Calculated properties

Crystal, Space group, Theory, Bulk modulus B0 [GPa], experiment
monoclinic Fe2P5O15, "Pc, #7", r2SCAN+U, 74, -
ZrAg3, Pmmn, r2SCAN meta-GGA, 120, -
tetragonal BeBaAsH, "P4/nmm, #129", r2SCAN meta-GGA, 53, -
orthorhombic Al6Y5La, "Immm, #71", r2SCAN meta-GGA, 63, -
tetragonal Al2CuAgSe4, "I-42m, #121", PET-MAD-S 1.6+D3(BJ) (machine-learned potential), 66, -
tetragonal In2Rh2RuHf, "P4mm, #99", GGA-PBEsol, 187, -
monoclinic TaTi5N6, "C2/m, #12", r2SCAN meta-GGA, 303, -
monoclinic AlIn2Li2Ge2As, "Cc, #9", r2SCAN meta-GGA, 55, -
Cr, Im-3m, r2SCAN meta-GGA, 106, "bulk modulus = 162 GPa (bcc, polycrystal)"
orthorhombic PtCoFeTa, "Pmmm, #47", r2SCAN meta-GGA, 240, -
MgMn2(PO4)2F2, P-1, r2SCAN+U, 94, -
tetragonal Al4Pt3RhLa2, "P-4m2, #115", r2SCAN meta-GGA, 127, -
Hf2TaRh, P4/mmm, r2SCAN meta-GGA, 169, -
orthorhombic HgCd4S4Te, "Imm2, #44", PET-OMAD-S (machine-learned potential), 55, -
tetragonal Pt8Zr, "I4/mmm, #139", r2SCAN meta-GGA, 254, -
trigonal InLuY2Mg2, "P-3m1, #164", GGA-PBEsol, 53, -